{"compound": "Zn₂La₈Si", "space_group": "C2/m, No. 12", "method": "DFT (r2SCAN)", "states at the Fermi level [per eV per atom]": 0.97}
{"compound": "Al₁₂Cu₅La₂", "space_group": "R3̄m, No. 166", "method": "DFT (r2SCAN)", "states at the Fermi level [per eV per atom]": 0.39}
{"compound": "InAuAgTi", "space_group": "I4̄m2, No. 119", "method": "DFT (r2SCAN)", "states at the Fermi level [per eV per atom]": 0.42}
{"compound": "NbTi₄C₄", "space_group": "I4/m, No. 87", "method": "DFT (r2SCAN)", "states at the Fermi level [per eV per atom]": 0.42}